Simulation summary

r2SCAN meta-GGA run on Zr6Ti12O in No. 166 finished: unscreened plasma energy of the conduction electrons = 2.52 eV, lowest unscreened intraband plasma energy over electric-field directions = 2.37 eV, lowest plasmon frequency = 9.29 eV, localized surface plasmon resonance quality factor −ε1/ε2 at 633 nm = 0.03, opaque-surface solar absorptance α_sol = 39 %, visible transmittance T_vis at a film thickness of 10 nm = 17 %
r2SCAN+rVV10 shifted to the HSE06 gap run on Ba3ScP3 in No. 62 finished: refractive index in the long-wavelength limit = 2.77, electronic contribution to the dielectric constant = 7.69, RI at 589 nm = 3.58, optical anisotropy Δn in the long-wavelength limit = 0.047, birefringence (λ = 589 nm) = 0.201, absorption threshold for vertical transitions at α = 1 μm⁻¹ = 1.77 eV